Computed values

Formula & Symmetry & Theory & Calculated direct band gap [eV] \\
\hline
orthorhombic LuCdInSe3 & Cmcm & r2SCAN+rVV10 & 1.80 \\